Calculated properties

* CdSbP [No. 5], valence-band holes: r2SCAN with spin–orbit coupling (remark: The undoped crystal's own electrons and holes change the coefficient by 10 μV/K or more up to 10¹⁸ per cm³ at 600 K and up to 10¹⁹ at 900 K, and the second set's often at heavier doping and lower temperature too. Those values hang on the gap, and on giving electrons and holes the same relaxation time. r2SCAN usually makes a gap too narrow. HSE06 gives these bands a gap of 0.69 eV) Seebeck coefficient (1e+18 cm⁻³ doping, 900 K) 69 μV/K, Seebeck coefficient (1e+19 cm⁻³ doping, 900 K) 353 μV/K, Seebeck coefficient (1e+20 cm⁻³ doping, 900 K) 254 μV/K, Seebeck coefficient (1e+21 cm⁻³ doping, 900 K) 101 μV/K